We ran PBEsol on NiCo2Si6 in Immm and found that its volume of the conventional unit cell (Z = 2) is 226.7 Å³ and its volume per atom is 12.59 Å³.